Within DFT-HSE06, O4ScY (Cm, No. 8) (under 9 GPa) is found to have a theoretical Eg of 5.49 eV.
CsRuV2O8 (C2/m) was studied in DFT-HSE06, where its theoretical Eg equals 2.22 eV.
Within DFT-HSE06, Cu3O16P4Ti (Pm, No. 6) is found to have a theoretical Eg of 1.49 eV.
Within DFT-r2SCAN, H2Na3O6Pu (Fdd2, No. 43) is found to have a theoretical Eg of 2.30 eV.
Within DFT (LDA), AgAlCd2Te4 (I-42m, No. 121) ((001) in-plane biaxial strain of +3%) is found to have a theoretical Eg of 0.74 eV.
As4Cu3H2K4O16 (P2_1/c, No. 14) was studied in r²SCAN+U, where its theoretical Eg equals 2.54 eV.
Within DFT-r2SCAN, Pd8Al (I4/mmm) is found to have a theoretical Eg of 0.00 eV.
Within DFT-HSE06, the (010) surface of Ru3Ga2Al (Cmmm) (19.0 Å film) is found to have a theoretical Eg of 0.00 eV.
AsSe2 (C2, No. 5) was studied in r²SCAN+D3(BJ), where its theoretical Eg equals 1.31 eV.
Ca4Ir6O19 (I23, No. 197) was studied in DFT-HSE06, where its theoretical Eg equals 0.00 eV.
Within MN12-SX, Sb2AsS2 (C2/m) is found to have a theoretical Eg of 0.85 eV.
Ca2P3Pd (Fmmm, No. 69) was studied in DFT-r2SCAN, where its theoretical Eg equals 0.00 eV.
Within DFT-HSE06, C14H14N6O (Cc) is found to have a theoretical Eg of 5.77 eV.
Within vdW-DF3-opt1, Ga2PtRu (P4/mmm, No. 123) is found to have a theoretical Eg of 0.00 eV.
a Co3HfZr2(10-10) slab (P-3m1, No. 164) (film 3.8 angstroms in thickness) was studied in PBEsol+DMFT, where its theoretical Eg equals 0.00 eV.
Within r²SCAN+rVV10, Se2Si3TeZr3 (Cmm2, No. 35) is found to have a theoretical Eg of 0.00 eV.